DFT results

[G₀W₀@HSE06] Ca2VO3 (space group C2/m), start: HSE06: bandgap from single-shot GW on top of HSE06 = 4.11 eV, G0W0/HSE06 lowest spin-allowed direct bandgap = 4.13 eV, spin splitting of the conduction band edge (HSE06+G0W0) = 0.00 eV, valence band edge spin splitting (HSE06+G0W0) = 0.00 eV